First-principles data

Within WC, a (100)-oriented FeCo surface (No. 65) (4.2 Å thick film) is found to have a net moment of 2.30 μB per atom. Within r2SCAN, Cd2Pd2Ba (No. 129) is found to have a net moment of 0.00 μB per atom. AuCa (No. 221) was studied in r2SCAN, where its net moment equals 0.00 μB per atom. Within r²SCAN+rVV10, TiCu2Tl2S4 (No. 132) is found to have a net moment of 0.00 μB per atom. Cs2TeI2Cl4 (No. 12) was studied in r²SCAN+rVV10, where its net moment equals 0.00 μB per atom. ordered Mg0.75Hg0.25 (No. 221) was studied in r2SCAN, where its net moment equals 0.00 μB per atom. A 2D sheet of ordered CrCl1.5Br1.5 (No. 146) (thickness 1 layer) was studied in LDA, where its net moment equals 0.75 μB per atom. Cd3Pd4Ca (No. 139) was studied in r2SCAN, where its net moment equals 0.00 μB per atom. Within HSE06, Cr5Ba6SiO16 (No. 146) is found to have a net moment of 0.00 μB per atom. Within r2SCAN, AcMnGe (Pnma) is found to have a net moment of 0.00 μB per atom. Within r²SCAN+rVV10, Cd9Te8Cl2 (No. 5) is found to have a net moment of 0.00 μB per atom. Cu6LuO8Cl (No. 225) was studied in r2SCAN, where its net moment equals 0.12 μB per atom. Within r2SCAN, In2LiCsBr6 (No. 216) is found to have a net moment of 0.00 μB per atom. Co2La6Sr3N9 (No. 139) was studied in PBE, where its net moment equals 0.00 μB per atom. Within PBE, TlCdAc (No. 186) is found to have a net moment of 0.00 μB per atom. MoTiB4 (No. 63) was studied in r2SCAN, where its net moment equals 0.00 μB per atom. Within r2SCAN, EuPdIn2 (Cmcm) is found to have a net moment of 1.77 μB per atom. VKCsF7 (No. 59) was studied in r²SCAN+U, where its net moment equals 0.00 μB per atom. Within r2SCAN, Ni2CoTa2 (No. 139) is found to have a net moment of 0.00 μB per atom. Within r²SCAN+rVV10, VTl2CsO4 (No. 121) is found to have a net moment of 0.00 μB per atom. BiZr3 (No. 221) was studied in PBE, where its net moment equals 0.00 μB per atom. Within r2SCAN, orthorhombic NbO(PO4) (Pnma) is found to have a net moment of 0.00 μB per atom. Ga2S3 (No. 166) was studied in r²SCAN+D4, where its net moment equals 0.00 μB per atom. Within r²SCAN+rVV10, LaTiN2 (R-3m) is found to have a net moment of 0.00 μB per atom. Within r2SCAN, WPbAg2O6 (No. 146) is found to have a net moment of 0.00 μB per atom. Within r²SCAN+rVV10, VAg5S4Cl2 (No. 38) is found to have a net moment of 0.00 μB per atom. Within r2SCAN, DyHgSn (P-62m) (remark: 4f moments left out) is found to have a net moment of 0.00 μB per atom. Within r2SCAN, Ir3RhB (No. 156) is found to have a net moment of 0.00 μB per atom. La5Si3 (No. 140) was studied in PBE, where its net moment equals 0.00 μB per atom. ReMo2Ta2Hf (No. 123) was studied in PBE, where its net moment equals 0.00 μB per atom. Au3K3Sb2 (No. 166) was studied in r²SCAN+rVV10, where its net moment equals 0.00 μB per atom. CaZn4Al (Cmmm) was studied in r2SCAN, where its net moment equals 0.00 μB per atom.